Compound	Space group	Method	Result
Ir$_3$La$_2$RuSb$_4$	P-4m2, no. 115	r²SCAN	average Bader volume of La 21.9 Å³; average Bader volume of Ru 20.5 Å³; average Bader volume of Ir 23.9 Å³; average Bader volume of Sb 20.4 Å³
Ba$_2$Ir$_3$O$_{10}$	C2/m, no. 12	r²SCAN	average Bader volume of Ba 21.8 Å³; average Bader volume of Ir 11.1 Å³; average Bader volume of O 11.9 Å³
B$_2$Rh$_3$Y	P6/mmm, no. 191	r²SCAN	average Bader volume of Y 14.0 Å³; average Bader volume of Rh 16.2 Å³; average Bader volume of B 7.9 Å³
Br$_2$Cl$_2$CsGeTl	I4mm, no. 107	r2SCAN+rVV10	average Bader volume of Cs 37.5 Å³; average Bader volume of Tl 33.7 Å³; average Bader volume of Ge 16.1 Å³; average Bader volume of Br 42.0 Å³; average Bader volume of Cl 28.1 Å³